Calculated properties

With r2SCAN, we obtain for tetragonal ScTaGa (space group #129) a lightness (L*) of 79, a redness (a*) of 1, a CIELAB b* (+ yellow, − blue) of 6 and a chroma C* of 7. With r2SCAN, we obtain for tetragonal GdCu2Si2 (space group #139) a lightness (L*) of 75, a redness (a*) of 3, a CIELAB b* (+ yellow, − blue) of -1 and a chroma C* of 3. With r2SCAN, we obtain for orthorhombic ScHf2Zr7 (space group #71) a lightness (L*) of 80, a redness (a*) of 1, a CIELAB b* (+ yellow, − blue) of 2 and a chroma C* of 2. Calculations on tetragonal Fe2Pd3Ag (space group #123) with r2SCAN yield a lightness (L*) of 82, a redness (a*) of 1, a CIELAB b* (+ yellow, − blue) of 3 and a chroma C* of 4. With r2SCAN, we obtain for pyrite-type RhSe2 a lightness (L*) of 72, a redness (a*) of -6, a CIELAB b* (+ yellow, − blue) of -4 and a chroma C* of 7. With r2SCAN, we obtain for cubic Ba2SrRuO6 (space group #225) a lightness (L*) of 54, a redness (a*) of 5, a CIELAB b* (+ yellow, − blue) of -10 and a chroma C* of 12. Calculations on hexagonal PtInGa (space group #189) with r2SCAN yield a lightness (L*) of 88, a redness (a*) of -2, a CIELAB b* (+ yellow, − blue) of 15 and a chroma C* of 16. Calculations on monoclinic Pd8In2Bi (space group #12) with r2SCAN yield a lightness (L*) of 80, a redness (a*) of 1, a CIELAB b* (+ yellow, − blue) of 4 and a chroma C* of 4.